Calculated properties

K2NdP5O15 (Cc) | r²SCAN | G: 27.8 GPa | E: 70.8 GPa | Poisson ratio: 0.27 | mass density: 3.16 g/cm3 | bulk modulus: 51.8 GPa | universal elastic anisotropy index: 0.23
LaInS2 (P6_3/mmc) | r²SCAN+rVV10 | G: 18.0 GPa | E: 47.5 GPa | Poisson ratio: 0.32 | mass density: 4.62 g/cm3 | bulk modulus: 43.5 GPa | universal elastic anisotropy index: 0.02
BaCuZnGe2 (I-4m2) | r²SCAN+rVV10 | G: 43 GPa | E: 107 GPa
MnRh2Se4 (Fd-3m) | r²SCAN | G: 33.0 GPa | E: 87.9 GPa | Poisson ratio: 0.33 | mass density: 6.59 g/cm3 | bulk modulus: 87.1 GPa | universal elastic anisotropy index: 0.09
A15 V3Sb | r²SCAN | G: 85 GPa | E: 223 GPa
ordered Ba0.5Ca0.5Cl2 (P2/c) | r²SCAN+rVV10 | G: 13 GPa | E: 33 GPa
MgTi2 (Cmcm) | r²SCAN | G: 42.8 GPa | E: 108 GPa | Poisson ratio: 0.27 | mass density: 3.53 g/cm3 | bulk modulus: 77.0 GPa | universal elastic anisotropy index: 1.4
dibarium nitride (I4/mcm) | r²SCAN+rVV10 | G: 7 GPa | E: 17 GPa
Sr2MnNi3Ge4 (P-4m2) | r²SCAN | G: 45.1 GPa | E: 115 GPa | Poisson ratio: 0.28 | mass density: 6.47 g/cm3 | bulk modulus: 85.7 GPa | universal elastic anisotropy index: 0.58
Ba3LaAu4 (P4/mmm) | r²SCAN | G: 16.4 GPa | E: 43.7 GPa | Poisson ratio: 0.33 | mass density: 9.13 g/cm3 | bulk modulus: 42.6 GPa | universal elastic anisotropy index: 0.18
Y2Ni3AgSi4 (P-4m2) | r²SCAN | G: 72.5 GPa | E: 185 GPa | Poisson ratio: 0.28 | mass density: 6.15 g/cm3 | bulk modulus: 139 GPa | universal elastic anisotropy index: 0.22
Ba7Cu3H17 (P31c) | r²SCAN | G: 16.4 GPa | E: 42.1 GPa | Poisson ratio: 0.28 | mass density: 4.34 g/cm3 | bulk modulus: 32.0 GPa | universal elastic anisotropy index: 0.12
Sc3O3(PO4) (R3m) | r²SCAN | G: 37.0 GPa | E: 101 GPa | Poisson ratio: 0.37 | mass density: 3.20 g/cm3 | bulk modulus: 121 GPa | universal elastic anisotropy index: 1.3
full-Heusler Co2TaSi | r²SCAN | G: 91 GPa | E: 242 GPa
ordered AgGaTe0.5S1.5 (C2) | r²SCAN | G: 18.4 GPa | E: 49.9 GPa | Poisson ratio: 0.36 | mass density: 5.10 g/cm3 | bulk modulus: 58.5 GPa | universal elastic anisotropy index: 0.83
Hf6CN5 (C2/m) | r²SCAN | G: 177 GPa | E: 436 GPa | Poisson ratio: 0.23 | mass density: 13.6 g/cm3 | bulk modulus: 273 GPa | universal elastic anisotropy index: 0.23
Mn2Rh4GaGe (R-3m) | r²SCAN | G: 97.6 GPa | E: 253 GPa | Poisson ratio: 0.29 | mass density: 10.1 g/cm3 | bulk modulus: 205 GPa | universal elastic anisotropy index: 0.11
La3NiGe3 (C2/m) | r²SCAN | G: 35.6 GPa | E: 91.0 GPa | Poisson ratio: 0.28 | mass density: 6.81 g/cm3 | bulk modulus: 67.9 GPa | universal elastic anisotropy index: 0.65
antiperovskite manganese copper nitride | r²SCAN | G: 99 GPa | E: 237 GPa
Ti2VCo3 (P-3m1) | r²SCAN | G: 84.3 GPa | E: 218 GPa | Poisson ratio: 0.29 | mass density: 6.94 g/cm3 | bulk modulus: 173 GPa | universal elastic anisotropy index: 0.09
Ca3Pt2Ge3 (Cmcm) | r²SCAN | G: 38.4 GPa | E: 98.5 GPa | Poisson ratio: 0.28 | mass density: 7.18 g/cm3 | bulk modulus: 75.3 GPa | universal elastic anisotropy index: 0.07
Y2Rh3Si (R-3m) | r²SCAN | G: 58.7 GPa | E: 156 GPa | Poisson ratio: 0.33 | mass density: 8.28 g/cm3 | bulk modulus: 153 GPa | universal elastic anisotropy index: 1.3
Cd3Tl2Sb3 (C2/m) | r²SCAN+rVV10 | G: 14.4 GPa | E: 38.8 GPa | Poisson ratio: 0.35 | mass density: 7.91 g/cm3 | bulk modulus: 43.0 GPa | universal elastic anisotropy index: 1.0
Sc5HfSb6 (C2/m) | r²SCAN+rVV10 | G: 45.7 GPa | E: 115 GPa | Poisson ratio: 0.25 | mass density: 6.31 g/cm3 | bulk modulus: 77.6 GPa | universal elastic anisotropy index: 1.1